rhombohedral Bi3Te4 (space group R-3m), sheet, 2 layers thick by rVV10 => cleavage energy 0.45 J/m²
CdSbS2Cl (space group Pnma), N on S's site, site 4c at 0.24 0.25 0.33, in the growth that favours it most by r²SCAN with HSE06 band edges (remark: further charges may be stable) => formation energy with Fermi level in mid gap 2.52 eV
rhombohedral Pb7Se3Te4 (space group R-3m), ordered, space group R-3m, 29% unlike pairs by vdW-DF-C09 (remark: doubtful: it includes the strain energy of another functional's geometry) => formation energy -0.49 eV per atom
triclinic C5H9CdClN2S3 (space group P-1) by r²SCAN+rVV10 => mean electron effective mass 4.30 electron masses
monoclinic bismuth telluride (space group C2/m), electrons by r²SCAN+SOC (remark: The undoped crystal's own electrons and holes change the coefficient by 10 μV/K or more up to 10¹⁹ per cm³ at 300 K, up to 10¹⁹ at 600 K and up to 10²⁰ at 900 K, and the second set's often at heavier doping and lower temperature too. Those values hang on the gap, and on giving electrons and holes the same relaxation time. r2SCAN usually makes a gap too narrow. HSE06 gives these bands a gap of 0.13 eV) => highest power factor over relaxation time (300 K) 6.1 ×10¹⁰ W/(m K² s), highest power factor over relaxation time (600 K) 12 ×10¹⁰ W/(m K² s), highest power factor over relaxation time (900 K) 16 ×10¹⁰ W/(m K² s)
rhombohedral Ag3SnTe3 (space group R-3) by r²SCAN+rVV10 => absorption of a small sphere in water (400 to 700 nm) 11 μm²/μm³, absorption of a small sphere in water (700 to 1350 nm) 5.6 μm²/μm³
orthorhombic ordered CoAs0.5P0.5 (space group Pmn21) by r²SCAN => elastic constant (C11) 299 GPa, elastic constant (C12) 131 GPa, elastic constant (C13) 117 GPa, elastic constant (C22) 316 GPa, elastic constant (C23) 121 GPa, elastic constant (C33) 271 GPa
monoclinic La2Fe2Sn2C (space group C2/m) by r²SCAN => states at Fermi level with spin-orbit coupling 0.17 per eV per atom
AuScSnS3 (space group Cmcm), at 300 K by r²SCAN => lattice thermal conductivity within one 100 nm grain (a) 1.4 W/(m K), lattice thermal conductivity within one 100 nm grain (b) 0.40 W/(m K), lattice thermal conductivity within one 100 nm grain (c) 1.8 W/(m K)
La2Zr2O7(110) (Fd-3m) covered by AlB2(0001) (P6/mmm) by r²SCAN+rVV10 (remark: this method failed a lab check: work of separation) => work of separation 0.993 J/m²
Nb11W (space group Immm), at 10 GPa by HSE06 => density of states within about 0.4 eV of the Fermi level 1.041 states/eV per atom
columbite-type cadmium metavanadate by r²SCAN => field gradient Vzz (Cd) -4.28 ×10²¹ V/m², field gradient's asymmetry (Cd) 0.62, field gradient Vzz (V) 4.67 ×10²¹ V/m², field gradient's asymmetry (V) 0.38, quadrupole coupling size (V) 5.87 MHz, highest NQR line (V) 1.24 MHz
wurtzite cadmium telluride by Stillinger-Weber (force field) => lowest optical phonon at the zone centre (negative if imaginary) 47.63 cm⁻¹
monoclinic CaY2Te2Se2 (space group P2/m) by r²SCAN+rVV10 => hydrostatic bulk modulus 40.7 GPa
cubic Rh6Ga2B (space group Fm-3m) by r²SCAN => nearest neighbours (Rh–B) 2.02 Å, nearest neighbours (Rh–Ga) 2.77 Å
(10-10)-oriented hexagonal CoMoAs2 surface (space group P63/mmc), film 11.8 angstroms in thickness by HSE06 => theoretical band gap 0.00 eV
orthorhombic BaZnSe2 (space group Pnma) by r²SCAN+rVV10 => formation energy -1.56 eV per atom
rhombohedral Y3P2 (space group R-3m) by MACE-MPA-0 (machine-learned potential) => volume 26.1 Å³ per atom
Ti12Sb3Te (space group Pmmm) by r²SCAN => magnetisation 0.39 T, spin polarisation at Fermi level -21 %
amorphous In47Zn30Zr23 oxide by r²SCAN+rVV10 (remark: a learned potential made the glass) => mean Born charge (In) 3.29 e, mean Born charge (O) -2.27 e, mean Born charge (Zn) 2.16 e, mean Born charge (Zr) 4.94 e
Hf2PtAs (space group P21/m) by r²SCAN => unscreened plasma energy of free electrons 3.28 eV, least unscreened plasma energy over polarisations 2.38 eV, lowest plasmon 17.60 eV, sunlight absorbed by an opaque piece 51 %, daylight through a 10 nm film 31 %, width of hyperbolic range 0.00 eV
Pt(111) on Al-ended LiAlO2(101) (γ-LiAlO2 structure) by r²SCAN+rVV10 (remark: this method failed a lab check: a work of adhesion's change between two substrates) => work of separation 1.69 J/m², work of adhesion (at most twice the metal's surface energy) 1.69 J/m², contact angle 101 degrees
monoclinic Cs6HCl3F2 (space group C2/m) by r²SCAN+rVV10 => energy above hull 40 meV/atom, cohesive energy 3.21 eV/atom, density 3.86 g/cm³
MoW3 (space group P2/m) by EAM (force field) => volume 15.9 Å³ per atom
Hf5FeSb3 (space group P-62m) by r²SCAN => net magnetic moment 0.00 μB per atom
GaP3N6 (space group Fdd2) by r²SCAN+rVV10 => volume 10.8 Å³ per atom
monoclinic RbPuIrO6 (space group C2/m) by r²SCAN+U => resistivity times mean free path along worst axis 264 ×10⁻¹⁶ Ω m², spin polarisation of current 26 %
cubic Co2InGe (space group Fm-3m) by BEEF-vdW (remark: without LO-TO splitting) => highest zone-center phonon frequency 202 cm⁻¹
orthorhombic Rb2ZnCrS4 (space group Fddd) by HSE06 => theoretical band gap 2.35 eV
orthorhombic MnSn2SbO8 (space group Cmmm), Bi substituting for Sn, sublattice concentration 1/4 by PBEsol+SOC => density of states within about 0.4 eV of the Fermi level 0.145 states/eV per atom, net spin moment of the cell 6.994 μB, largest spin moment on one atom 3.519 μB, largest orbital moment on one atom, in size 0.025 μB
orthorhombic dysprosium aluminate (space group Pnma), holes by HSE06 => highest power factor over relaxation time (300 K) 21 ×10¹⁰ W/(m K² s), highest power factor over relaxation time (600 K) 36 ×10¹⁰ W/(m K² s), highest power factor over relaxation time (900 K) 39 ×10¹⁰ W/(m K² s)
Sc2NH (space group P3m1) by r²SCAN+rVV10 (remark: the magnetic order is undecided) => net magnetic moment 0.17 μB per atom